First-principles data

With WC, we obtain for Ni6Co3Cu2Al in Immm (remark: another spin order may be lower) a total spin moment of 7.16 μB per formula unit. Calculations on HfFe2In in P4/mmm with WC (remark: another spin order may be lower) yield a total spin moment of 1.05 μB/formula unit. With r²SCAN, we obtain for rutile WO2 a M_tot of 0.00 μB per formula unit. Calculations on Mg2Si2As3P in C2 with r²SCAN yield a net moment per formula unit of 0.00 μB. With HSE06+D3, we obtain for Ti15P2S31 in R3m a net magnetic moment of 0.00 μB per formula unit. Calculations on FePtSi2 in P4/mmm with mBEEF (remark: another spin order may be lower) yield a net moment of 1.52 μB/formula unit. Calculations on PtTe2Cl6 in P-1 with r²SCAN+D4 yield a net moment of 0.00 μB/formula unit. Calculations on fct FePt with WC yield a magnetic moment per formula unit of 3.18 μB. Calculations on BeTe in Pnnm with r²SCAN+rVV10 yield a M_tot of 0.00 μB per formula unit. With r²SCAN+rVV10, we obtain for RbSi3P3 in Cmc2_1 a total magnetic moment of 0.00 μB/formula unit. With r²SCAN, we obtain for TiNbS2 in P-6m2 a total spin moment of 0.00 μB per formula unit. With PBE+U, we obtain for RbLi7Co2O6 in C2/m a net magnetic moment of 0.00 μB per formula unit. Calculations on TlBiTiO4 in P2_1/c with r²SCAN yield a total spin moment of 0.00 μB/formula unit. With HSE06+D3, we obtain for CdAl4As4Se in I-4 a total spin moment of 0.00 μB/formula unit. Calculations on NbBi2Sb in Cm with r²SCAN+rVV10 yield a total magnetic moment per formula unit of 0.00 μB. Calculations on TaW2N3 in P4/mmm with r²SCAN yield a net magnetic moment of 0.00 μB per formula unit. With r²SCAN, we obtain for EuPo in Fm-3m a magnetic moment of 7.0 μB/formula unit. Calculations on UMn4P2 in P4_2/mnm with r²SCAN yield a magnetic moment of 0.00 μB/formula unit. Calculations on U4As3N4 in Amm2 with r²SCAN yield a magnetic moment of 5.75 μB/formula unit. Calculations on Cs2Sn2O3 in P2_1 with r²SCAN+rVV10 yield a magnetic moment per formula unit of 0.00 μB. With PBE+D3, we obtain for cubic CoO in Fm-3m (remark: D3 may have made this false; in its own antiferromagnetic order) a magnetic moment per formula unit of 0.00 μB. Calculations on CoCO3 in R-3c with r²SCAN+D4 (remark: in its own antiferromagnetic order) yield a total magnetic moment per formula unit of 0.00 μ_B. With r²SCAN, we obtain for ZrMnP in Pnma (remark: the magnetic order is undecided) a magnetic moment of 2.10 μB/formula unit. Calculations on Ag4TeS7 in P1 with r²SCAN yield a total spin moment of 0.00 μB per formula unit.